Calculations on NiAlSb in P-3m1 with r2SCAN+rVV10 yield a conventional cell volume (72 atoms) of 1310 Å³.